Computed values

Ta5Mo (Cmmm) / GGA-PBEsol / unit cell volume (12 atoms): 206.1 Å³
hexagonal GdZnIn (P6_3mc) / GGA-PBE / conventional cell volume (Z = 2): 141.4 Å³
orthorhombic YNi4Sn (Cmmm) / vdW-DF3-opt1 / volume of the conventional unit cell: 178.1 Å³ / number of formula units Z: 2
orthorhombic YbPtInGa (Pnma) / r²SCAN / unit-cell volume: 324.8 Å³ / number of formula units Z: 4 / volume per atom: 20.30 Å³
tetragonal LuSi2NbO8 (I-4m2) / MACE-MPA-0+D3(BJ) (machine-learned potential) / cell volume V: 263.8 Å³ / number of formula units Z: 2
tetragonal Al8Pb (I4/mmm) / SevenNet-l3i5 (machine-learned potential) / unit-cell volume (Z = 2): 332.1 Å³
monoclinic In5PN2Sb2 (C2/m) / r²SCAN (remark: doubtful: it relaxed to a cell whose proportions differ from the given one's by over 8%) / volume of the unit cell (Z = 2): 409.8 Å³
orthorhombic Rh3H8 (Cmmm) / r²SCAN / cell volume (Z = 2): 186.8 Å³ / volume per atom: 8.490 Å³
Sr2ZrTaO6 (Fm-3m) / GGA-PBEsol / volume of the unit cell (40 atoms): 540.7 Å³
hexagonal TiPtSn (P6_3/mmc) / PET-MAD-S 1.6 (machine-learned potential) / cell volume V (Z = 2): 104.6 Å³
Rb3Mn2Cl7 (I4/mmm) / r2SCAN+U / volume of the unit cell (Z = 2): 675.8 Å³
Nb2CAs MAX phase / OFR2 / unit cell volume (8 atoms): 114.1 Å³